DFT results

* Mg2ZrRh in I4/mmm: DFT (r2SCAN) mean net atomic charge of Mg from Bader analysis 0.87 e, mean net atomic charge of Zr from Bader analysis 0.54 e, mean net atomic charge of Rh from Bader analysis -2.28 e
* Gd4Hf3O12 in P-1, (111) surface, ending in O over O and O, from the bulk band edges: DFT (r2SCAN) surface IP 6.5 eV
* film of Ba2ZrO4 (001) on Tl2PtCl6 (100): r2SCAN+rVV10 with HSE06 band edges valence-band offset (Ba2ZrO4 minus Tl2PtCl6) 0.862 eV, conduction-band offset (Ba2ZrO4 minus Tl2PtCl6) 2.91 eV
* RhPSe in P213: r2SCAN + SOC (remark: The undoped crystal's own electrons and holes change the coefficient by 10 μV/K or more up to 10¹⁸ per cm³ at 900 K, and the second set's often at heavier doping and lower temperature too. Those values hang on the gap, and on giving electrons and holes the same relaxation time. r2SCAN usually makes a gap too narrow. HSE06 gives these bands a gap of 1.79 eV) undoped Seebeck coefficient at 900 K 385 μV K⁻¹